Calculated properties

Within PET-OMat-S (machine-learned potential), NaCa$_3$Zn$_2$ (space group P4mm, No. 99) is found to have a conventional cell volume (Z = 1) of 180.1 Å³.